Simulation summary

| Crystal | Symmetry | System | Theory | Average electron effective mass [m_0] |
|---|---|---|---|---|
| Co2LiO4 | #15 | - | r2SCAN+U | 8.70 |
| CaFe2O6Sn | #146 | - | r2SCAN+U | 3.40 |
| Br6KPrSr | #163 | - | r2SCAN+rVV10 | 4.00 |
| FeKLuO3 | #63 | - | r2SCAN+U | 0.64 |
| Cd4KP3 | #166 | - | r2SCAN | 0.10 |
| Be2Si2Bi3Sb | C2 | - | r2SCAN | 0.16 |
| GaNbO4 | P2/c | - | PBEsol | 1.05 |
| Al2As3Rb3 | #11 | - | r2SCAN+rVV10 | 0.34 |
| GeO | Imm2 | sheet, 4 layers | r2SCAN+rVV10 | 0.65 |
| LaCrO4 (lanthanum chromate(V)) | #141 | - | r2SCAN+U | 3.80 |
| Rb3YSc2Te6 | C2/m | - | r2SCAN+rVV10 | 0.66 |
| stannite Cu2CdSnSe4 | I-42m | - | HSE06 + SOC | 0.09 |